Simulation summary

LDA predicts that the point defect Ti_Si in trigonal TaSi2 in P3112, no. 151 (site fraction 1/18) (remark: doubtful: it includes the strain energy of another functional's geometry) has an energy of substitution of 1.05 eV. HSE06 gives Bi substituting for Cd in CdHg2Zn2S5 in R3m (1 in 4) (remark: doubtful) an energy of substitution of 2.80 eV. MS-PBEl predicts that the point defect Br_S (next to 1 Ag, 1 In and 2 Sb) in orthorhombic AgInSbS4 in Imma, no. 74 (site fraction 1/16) (remark: doubtful: it includes the strain energy of another functional's geometry) has an energy of substitution of -0.59 eV. BEEF-vdW predicts that the point defect Y_Ba (12-fold site) in trigonal Ba3SrNb2O9 in P-3m1, no. 164 (site fraction 1/9) (remark: doubtful: it includes the strain energy of another functional's geometry) has an energy of substitution of 1.51 eV. PBEsol predicts that the point defect Pb_Si in α-cristobalite SiO2 in P41212, no. 92 (site fraction 1/8) has an energy of substitution of 7.38 eV. PET-OMat-S (machine-learned potential) predicts that the point defect Sn_Ta in 2H-TaSe2 (site fraction 1/8) (remark: doubtful: it includes the strain energy of another functional's geometry) has an energy of substitution of 2.94 eV. r2SCAN+D3(BJ) predicts that vanadium incorporated on the zirconium sublattice in monoclinic ZrTiSe4 in P2/m, no. 10 (site fraction 1/4) has an energy of substitution of 2.43 eV. PET-OMat-S (machine-learned potential) predicts that the point defect W_In in rhombohedral AgInSe2 in R-3m, no. 166 (site fraction 1/7) has an energy of substitution of 1.83 eV. PBEsol predicts that Na substituting for Ca in CaPtAl in P4/nmm (1 in 8) has an energy of substitution of 1.15 eV. SG4 predicts that Zr substituting for Hf in MgHfPd2 in Fm-3m (1 in 8) has an energy of substitution of 0.08 eV. r2SCAN+SOC gives the point defect Ti_Zr (next to 4 Au, 4 In and 4 Zr) in tetragonal Zr3Au2In in P4/mmm, no. 123 (site fraction 1/12) (remark: doubtful: it includes the strain energy of another functional's geometry) an energy of substitution of 0.43 eV. rVV10 predicts that the point defect Sc_Zr in triclinic Hf2ZrS4Se2 in P1, no. 1 (site fraction 1/4) has an energy of substitution of 0.11 eV. PBEsol gives the point defect Se_As (next to 1 Al and 3 Ga) in monoclinic Ga3Al2As3Sb2 in Cm, no. 8 (site fraction 1/9) (remark: doubtful) an energy of substitution of 0.31 eV. LDA predicts that the point defect Ge_C (next to 2 Mo, 1 Ti and 3 Zr) in triclinic Zr2TiMoC4 in P-1, no. 2 (site fraction 1/16) (remark: doubtful: it includes the strain energy of another functional's geometry) has an energy of substitution of 2.45 eV. MACE-MPA-0 (machine-learned potential) gives the point defect Sn_In (site 2 of 2) in rhombohedral Gd3InO6 in R-3, no. 148 (site fraction 1/4) an energy of substitution of 0.49 eV. r2SCAN gives the point defect As_Si in trigonal Ti6Ge2Si in P31m, no. 157 (site fraction 1/6) an energy of substitution of -0.72 eV. HSE06 gives K substituting for Ba in Ba2ZnAl7 in P-4m2 (1 in 8) (remark: doubtful: it includes the strain energy of another functional's geometry) an energy of substitution of 1.85 eV. r2SCAN predicts that Zn substituting for Cu in MgPd9Cu2 in P4/mmm (1 in 8) has an energy of substitution of -1.04 eV. HSE06 gives Ga substituting for Fe in Hf3FeN in Cmcm (1 in 6) (remark: doubtful: it includes the strain energy of another functional's geometry) an energy of substitution of -1.57 eV. HSE06 gives the point defect Si_Al (6-fold site) in monoclinic Sc3Cu2Al7 in C2/m, no. 12 (site fraction 1/21) an energy of substitution of 0.16 eV. PBEsol gives the point defect Mg_Bi in cubic PtPdAuBi in F-43m, no. 216 (site fraction 1/8) an energy of substitution of -1.05 eV. PBEsol gives the point defect Co_Ni in cubic NiAlGe in F-43m, no. 216 (site fraction 1/8) an energy of substitution of 0.36 eV. r2SCAN gives the point defect Na_Ti in L12 TiPd3 (site fraction 1/8) an energy of substitution of 1.41 eV. PBEsol predicts that the point defect N_C (site 2 of 6) in rhombohedral Al4Hf2ZrC6 in R3m, no. 160 (site fraction 1/24) has an energy of substitution of -3.40 eV.